Calculated properties

| Compound | Symmetry | Theory | Electronic band gap (r2SCANh hybrid meta-GGA) [eV] | r²SCANh direct–fundamental gap difference [eV] |
|---|---|---|---|---|
| KNaNi2O4 | C2/m | r²SCANh | 1.70 | 0.25 |